Computed values

| Crystal | Space group | Case | Theory | Distance from thallium to the furthest atom in its first coordination sphere [Å] | Average strain perpendicular to the loading direction [%] |
|---|---|---|---|---|---|
| TlKO | C2/m | -2.4% [010] uniaxial strain | DFT-PBEsol | 2.405 | 0.582 |